DFT results

Calculations on Mn5Ga2Ge in P4/mmm with r²SCAN yield a largest atomic moment of 3.76 μB, a magnetisation of 0.00 T, a size of the spin polarisation at Fermi level of 0.00 % and a lead of parallel spins over the best other order of -81 meV per magnetic atom.
With r²SCAN, we obtain for Sc4C2As in R-3m (remark: the magnetic order is undecided) a largest atomic moment of 0.05 μB, a magnetisation of 0.05 T and a size of the spin polarisation at Fermi level of 36 %.
Calculations on SrRhAl in P4/nmm with r²SCAN (remark: the magnetic order is undecided) yield a largest atomic moment of 0.11 μB, a magnetisation of 0.01 T and a size of the spin polarisation at Fermi level of 4 %.
With r²SCAN+U, we obtain for Bi2FeGaO6 in Pc a largest atomic moment of 3.92 μB and a lead of parallel spins over the best other order of -85 meV per magnetic atom.
With r²SCAN+rVV10, we obtain for Mn2InTiTe5 in P3m1 a largest atomic moment of 4.33 μB, a magnetisation of 0.00 T, a size of the spin polarisation at Fermi level of 0.00 % and a lead of parallel spins over the best other order of -12 meV per magnetic atom.
With r²SCAN, we obtain for Fe2Pt7 in P-31m a largest atomic moment of 3.44 μB, a magnetisation of 0.80 T, a size of the spin polarisation at Fermi level of 14 % and a lead of parallel spins over the best other order of 11.1 meV per magnetic atom.
With r²SCAN, we obtain for Ba3MnN3 in P6_3/m a largest atomic moment of 0.96 μB, a magnetisation of 0.00 T, a size of the spin polarisation at Fermi level of 0.00 % and a lead of parallel spins over the best other order of -9 meV per magnetic atom.
Calculations on Rh3F4 in P-1 with r²SCAN (remark: the magnetic order is undecided) yield a largest atomic moment of 1.03 μB, a magnetisation of 0.05 T, a size of the spin polarisation at Fermi level of 2 % and a lead of parallel spins over the best other order of 0.0 meV per magnetic atom.
Calculations on Na2LiUO4 in I4/mmm with r²SCAN yield a largest atomic moment of 0.82 μB, a magnetisation of 0.00 T and a lead of parallel spins over the best other order of -5 meV per magnetic atom.
With r²SCAN+U+rVV10, we obtain for Cu6SnO8 in Fm-3m a largest atomic moment of 0.62 μB, a magnetisation of 0.00 T and a lead of parallel spins over the best other order of -50 meV per magnetic atom.
Calculations on Gd2MoO5 in P6_3/mmc with r²SCAN yield a largest atomic moment of 6.82 μB, a magnetisation of 0.00 T and a lead of parallel spins over the best other order of -2 meV per magnetic atom.
Calculations on TiFeCo2 in P4/mmm with r²SCAN yield a largest atomic moment of 3.13 μB, a magnetisation of 1.31 T, a size of the spin polarisation at Fermi level of 32 % and a lead of parallel spins over the best other order of 121 meV per magnetic atom.
With r²SCAN+rVV10, we obtain for 2H-niobium ditelluride (remark: the magnetic order is undecided) a largest atomic moment of 0.59 μB, a magnetisation of 0.00 T, a size of the spin polarisation at Fermi level of 0.00 % and a lead of parallel spins over the best other order of -0.8 meV per magnetic atom.
Calculations on Mn5Zn2Si in I4/mmm with r²SCAN (remark: the magnetic order is undecided) yield a largest atomic moment of 3.51 μB, a magnetisation of 0.85 T, a size of the spin polarisation at Fermi level of 31 % and a lead of parallel spins over the best other order of -60 meV per magnetic atom.
With r²SCAN, we obtain for Mn3Fe4 in I4/mmm (remark: the magnetic order is undecided) a largest atomic moment of 3.50 μB, a magnetisation of 0.50 T, a size of the spin polarisation at Fermi level of 3 % and a lead of parallel spins over the best other order of -91 meV per magnetic atom.
Calculations on Fe4CoGa in P4/mmm with r²SCAN yield a largest atomic moment of 2.92 μB, a magnetisation of 1.99 T, a size of the spin polarisation at Fermi level of 43 % and a lead of parallel spins over the best other order of 8 meV per magnetic atom.
With r²SCAN+U, we obtain for MoO(AsO4) in Cc a largest atomic moment of 0.43 μB, a magnetisation of 0.00 T and a lead of parallel spins over the best other order of -7 meV per magnetic atom.
Calculations on Ti2CoSi2 in C2/m with r²SCAN yield a largest atomic moment of 0.69 μB, a magnetisation of 0.00 T, a size of the spin polarisation at Fermi level of 0.00 % and a lead of parallel spins over the best other order of -13 meV per magnetic atom.
With r²SCAN, we obtain for CeFe3B2 in Cmmm a largest atomic moment of 1.98 μB, a magnetisation of 0.46 T and a size of the spin polarisation at Fermi level of 53 %.
With r²SCAN, we obtain for Li2CoN in C2/m a largest atomic moment of 1.63 μB, a magnetisation of 0.00 T and a lead of parallel spins over the best other order of -72 meV per magnetic atom.
Calculations on NiCu8 in P-3m1 with r²SCAN (remark: the magnetic order is undecided) yield a largest atomic moment of 0.42 μB, a magnetisation of 0.00 T, a size of the spin polarisation at Fermi level of 0.00 % and a lead of parallel spins over the best other order of -2 meV per magnetic atom.
Calculations on Mg5Ni2RuO8 in I4/mmm with r²SCAN yield a largest atomic moment of 1.55 μB, a magnetisation of 0.00 T and a lead of parallel spins over the best other order of -188.7 meV per magnetic atom.
Calculations on Sr16Fe16O47 in I4/mmm with r²SCAN+U yield a largest atomic moment of 3.62 μB, a magnetisation of 0.84 T, a size of the spin polarisation at Fermi level of 100 % and a lead of parallel spins over the best other order of 11 meV per magnetic atom.
With r²SCAN+U, we obtain for Ni2ScNbO6 in P-1 a largest atomic moment of 1.66 μB.